{"compound": "FrAg2F7", "space_group": "C2/c", "method": "r²SCAN", "computed direct gap Eg^dir [eV]": 1.54, "computed band-gap energy (incl. SOC) [eV]": 1.49, "computed min. direct gap (incl. SOC) [eV]": 1.52}